First-principles data

crystal, space group, case, theory, remark, result
α-LaS₂, P2₁/c, -, DFT-r2SCAN, -, "pressure coefficient of the highest-frequency mode -1.6 cm-1/GPa; Grüneisen constant of the highest-frequency vibration -0.27; lowest mode Grüneisen parameter γi, excluding modes below 50 cm-1 -0.27; B 73 GPa"
P4S6, P21/c, (11-3) surface, r²SCAN+rVV10, -, E_surf 0.19 J m-2
Mn₃Si, Fm-3m, -, DFT-PBEsol, doubtful; without LO-TO splitting, highest-frequency Γ mode without LO–TO splitting 366 cm-1
Sr₃(BO₃)₂, C2/m, -, DFT-r2SCAN, -, bulk modulus B0 89 GPa
La3NiPd3, Imm2, -, DFT-r2SCAN, -, real part of the dielectric function at 633 nm -1.3; imaginary part of the relative permittivity at 633 nm 20
Y4Zn3Sn, R-3m, -, DFT-r2SCAN, -, bulk modulus B0 66 GPa
RbLiCd₃O₄, Cm, -, DFT-r2SCAN, -, valence-band hole effective mass at an angle of 2° to the reciprocal axis a* 2.9 m_0; hole effective mass along b 3.2 m_0; hole effective mass at 2 degrees from the crystallographic c direction 4.1 m_0
Mg₃Zr, Pm-3m, -, DFT-r2SCAN, -, position of the reflectivity dip 560 nm; dip reflectance 42 %